Simulation summary

r2SCAN with HSE06 band edges predicts that As-site Mo (Mo<sub>As</sub>) in Ag1 As1 Cu2 S4 [I-42m] (under the most favorable growth conditions for the defect) has a formation energy with Fermi level at valence band top (charge +1) of 0.33 eV, a formation energy with Fermi level at valence band top (charge 0) of 1.05 eV and a formation energy with Fermi level at valence band top (charge -1) of 2.16 eV. r2SCAN with HSE06 band edges predicts that Bi-site Sn (Sn<sub>Bi</sub>) in Bi1 O3 Y1 [R3c] (under the most favorable growth conditions for the defect) has a formation energy with Fermi level at valence band top (charge 0) of 2.18 eV and a formation energy with Fermi level at valence band top (charge -1) of 4.15 eV. r2SCAN+rVV10 with HSE06 band edges predicts that Se-site F (F<sub>Se</sub>) in ordered Sb<sub>2</sub>Se<sub>0.75</sub>S<sub>2.25</sub> [P-1] (2i, frac. coords. 0.27 0.3 0.29, growth conditions minimizing the defect's E<sub>form</sub>) has a formation energy with Fermi level at valence band top (charge +1) of -0.49 eV, a formation energy with Fermi level at valence band top (charge 0) of 1.08 eV and a formation energy with Fermi level at valence band top (charge -1) of 2.04 eV. r2SCAN with HSE06 band edges gives Pm on Na's site in NaZnPO4 [P21/c] (in the growth that favours it most) (remark: further charges may be stable) a formation energy with Fermi level at valence band top (charge +2) of -4.32 eV, a formation energy with Fermi level at valence band top (charge +1) of 0.18 eV and a formation energy with Fermi level at valence band top (charge 0) of 4.59 eV.